Task: estimate the GGA-PBEsol result for CsAuS3 (space group C2/c).
Answer: formation energy per atom -0.51 eV/atom

Task: estimate the r²SCAN result for Cr3SiP2 (space group Pnma) (non-spin-polarized).
Answer: formation energy per atom -0.28 eV/atom

Task: estimate the WC result for Hf3Co3Ni3In2Ga (space group Imm2) (remark: doubtful: it includes the strain energy of another functional's geometry).
Answer: formation energy per atom -0.38 eV/atom

Task: estimate the r2SCAN+rVV10 result for Cs2CdSiSe4 (space group Fddd).
Answer: formation energy per atom -1.04 eV/atom

Q: What does r²SCAN give for Tl6Si2O7 (space group P-3)?
A: The formation energy per atom is -1.71 eV/atom.

Task: estimate the r²SCAN result for CrTiSe2 (space group P-3m1).
Answer: formation energy per atom -0.96 eV/atom

Q: What does LDA give for AuAg2In (space group Pmmm) (remark: doubtful: it includes the strain energy of another functional's geometry)?
A: The formation energy per atom is -0.10 eV/atom.

Task: estimate the r²SCAN result for Mg2WRh3 (space group P4/mmm).
Answer: formation energy per atom -0.36 eV/atom